First-principles data

CaCuAuSn2 (P2/c, No. 13), m/n superlattice, m = 2, n = 2
functional: optB88-vdW
remark: doubtful: it includes the strain energy of another functional's geometry
formation energy per atom: -0.33 eV atom⁻¹